Simulation summary

| Formula | Space group | Method | Result |
|---|---|---|---|
| AlSeH | P1 | G0W0+BSE | binding energy of the first direct exciton 0.635 eV; energy of the first bright exciton 3.548 eV; BSE refractive index at 589 nm 2.345 |
| YIr<sub>2</sub>(111) on top of BaCO<sub>3</sub>(100) | - | r²SCAN+rVV10 | shortest interatomic distance across the interface 2.02 angstrom |
| BaAgCl<sub>4</sub> | Cmc2<sub>1</sub> | r²SCAN+rVV10 | crystal density 4.12 g/cc; energy above the lowest-energy combination of other phases 34 meV/atom; energy of cohesion 3.52 eV atom⁻¹; density of states at the Fermi level 0.29 per eV per atom |
| NaCdSb | Pnma | r²SCAN+rVV10 | V<sub>zz</sub>(Sb) -10.2 ×10²¹ V/m²; η of the EFG at Sb 0.67; magnitude of the Sb quadrupole coupling constant 134 MHz; highest NQR transition frequency for Sb 37.5 MHz |